CsAuC2 (P4/mmm) by r²SCAN → cell volume V (Z = 1) 118.9 Å³